crystal	symmetry	method	result
Cs2Rb3AgSb2	R3m	r2SCAN+rVV10, harmonic	vibrational entropy at 298 K by r2SCAN 453.6 J/(mol K); lowest phonon among the waves that double the cell (negative if imaginary) by r2SCAN 11 cm⁻¹; highest phonon at Γ without the LO shift by r2SCAN 187 cm⁻¹; mean phonon frequency by r2SCAN 66 cm⁻¹; zero-point energy by r2SCAN 12.4 meV per atom; ratio of the lowest phonon gap's upper edge to its lower (1 if there is no gap) by r2SCAN 1.22
AgCuAl2	R3m	DFT (PBEsol)	lowest optical phonon at the zone centre (negative if imaginary) 81.99 cm⁻¹; mean linear thermal expansion coefficient at 300 K 18.49 10⁻⁶/K; mean Grüneisen parameter at 300 K 2.313; heat capacity at constant pressure at 300 K 97.68 J/(mol K); entropy at 298.15 K 132.04 J/(mol K)